Calculated properties

| formula | space group | method | remark | result |
|---|---|---|---|---|
| TiZrGe | Ima2 | optB86b-vdW | - | volume of the unit cell 217.5 Å³; number of formula units Z 4; volume per atom 18.12 Å³ |
| Cs2HgPo | Fm-3m | r2SCAN+rVV10 | - | volume of the unit cell (Z = 4) 725.3 Å³ |
| trigonal Ir7Mn2 | P-31m, trigonal | DFT-HSE06 | not the ground state; doubtful | volume of the unit cell 127.1 Å³; number of formula units Z 1 |
| monoclinic Cu2ZnTiO4 | C2/m, monoclinic | DFT-r2SCAN | - | volume of the unit cell 184.0 Å³; number of atoms in the cell 16 |
| monoclinic Mg2NiO3 | C2/m, monoclinic | r2SCAN+U | - | volume of the unit cell 221.5 Å³; number of formula units Z 4; volume per atom 9.230 Å³ |
| trigonal PtPdTe3Se | P3m1, trigonal | r2SCAN+D3(BJ) | - | volume of the unit cell 139.9 Å³; number of atoms in the cell 6 |
| Mg4ZnSe5 | Cmc21 | r2SCAN+rVV10 | - | volume of the unit cell 1010 Å³; number of atoms in the cell 40 |
| cubic PtP2H2 | Fd-3m, cubic | r2SCAN+rVV10 | - | volume of the unit cell 1168 Å³; number of atoms in the cell 80; volume per atom 14.60 Å³ |
| pyrochlore manganese pyroantimonate | - | DFT-r2SCAN | - | volume of the unit cell 1046 Å³; number of formula units Z 8 |
| orthorhombic K2CaSi4 | Pmmn, orthorhombic | DFT-HSE06 | - | volume of the unit cell 405.7 Å³; number of formula units Z 2 |
| cubic HfAuF6 | Fm-3m, cubic | PET-MAD-S 1.6 (machine-learned potential) | - | volume of the unit cell 620.1 Å³; number of formula units Z 4 |
| tetragonal MnFeZn4 | P4/mmm, tetragonal | DFT-HSE06 | - | volume of the unit cell 86.91 Å³; number of formula units Z 1 |
| tetragonal CdHgC4N4S4 | I-4, tetragonal | MACE-MPA-0 (machine-learned potential) | doubtful: it relaxed to a cell whose proportions differ from the given one's by over 8% | volume of the unit cell (28 atoms) 622.6 Å³; volume per atom 22.24 Å³ |
| tetragonal SrLiN | I4mm, tetragonal | SCAN | - | volume of the unit cell (6 atoms) 95.31 Å³ |
| rhombohedral Tl2BaMo2O8 | R-3m, rhombohedral | DFT-r2SCAN | - | volume of the unit cell (hexagonal axes) 701.2 Å³; number of atoms in the cell 39 |
| orthorhombic Ga5PAs4 | Imm2, orthorhombic | DFT-r2SCAN | - | volume of the unit cell 444.3 Å³; number of formula units Z 2; volume per atom 22.22 Å³ |
| tetragonal GaSc4N5 | I4/m, tetragonal | PET-OMat-S (machine-learned potential) | - | volume of the unit cell 225.1 Å³; number of formula units Z 2 |
| orthorhombic TiNb2 | Cmcm, orthorhombic | DFT-HSE06 | - | volume of the unit cell 210.1 Å³; number of formula units Z 4; volume per atom 17.51 Å³ |
| Ruddlesden-Popper SrLa2Al2O7 | I4/mmm, tetragonal | DFT-r2SCAN | - | volume of the unit cell 289.7 Å³; number of formula units Z 2; volume per atom 12.07 Å³ |
| Ni2InSn | P-6m2 | r2SCAN+rVV10 | - | volume of the unit cell 67.71 Å³; number of formula units Z 1 |
| ScTiPt2 | Amm2 | MACE-MPA-0 (machine-learned potential) | - | volume of the unit cell (Z = 2) 138.0 Å³; volume per atom 17.25 Å³ |
| monoclinic Rb2UBr4Cl2 | C2/m, monoclinic | r2SCAN+U | - | volume of the unit cell 632.2 Å³; number of formula units Z 2; volume per atom 35.12 Å³ |
| tetragonal Ba5Hf4Te13 | I4/mmm, tetragonal | DFT-r2SCAN | - | volume of the unit cell (44 atoms) 1607 Å³ |
| orthorhombic WCu3Al4 | Cmmm, orthorhombic | DFT-r2SCAN | - | volume of the unit cell 216.1 Å³; number of atoms in the cell 16 |
| monoclinic K2Zn2O3 | P21/c, monoclinic | DFT-HSE06 | - | volume of the unit cell (Z = 2) 209.9 Å³; volume per atom 14.99 Å³ |
| indium phosphide (InP) | - | PET-OMat-S+D3(BJ) (machine-learned potential) | - | volume of the unit cell (Z = 4) 204.5 Å³; volume per atom 25.57 Å³ |
| cubic La2FeScSe6 | Fm-3m, cubic | MACE-MPA-0 (machine-learned potential) | - | volume of the unit cell (40 atoms) 950.8 Å³; volume per atom 23.77 Å³ |
| tetragonal CrIr2Zn | P4/mmm, tetragonal | vdW-DF-cx | - | volume of the unit cell 53.04 Å³; number of atoms in the cell 4; volume per atom 13.26 Å³ |
| monoclinic Fe2Pt3Al | P21/m, monoclinic | DFT-r2SCAN | - | volume of the unit cell (Z = 2) 168.5 Å³; volume per atom 14.04 Å³ |
| monoclinic Sb2SSeTe | C2/m, monoclinic | DFT (LDA) | - | volume of the unit cell 537.6 Å³; number of formula units Z 4; volume per atom 26.88 Å³ |
| monoclinic InHOSe | P21/m, monoclinic | DFT-r2SCAN | - | volume of the unit cell (Z = 2) 137.5 Å³ |
| triclinic Ga2SO2F4(SO4)2 | P1, triclinic | r2SCAN+rVV10 | - | volume of the unit cell 239.0 Å³; number of atoms in the cell 19 |